Calculated properties

Crystal  Symmetry  Functional  Energy above the convex hull [meV/atom]  Cohesive energy [eV/atom]  Electronic density of states at the Fermi level N(EF) [per eV per atom]  Unrenormalized Sommerfeld coefficient γ0 [mJ/(mol K²)]  ρ_calc [g/cm^3]
LaPd₇O₁₂  Im3̄, #204  r²SCAN  6  4.27  0.40  18.6  7.98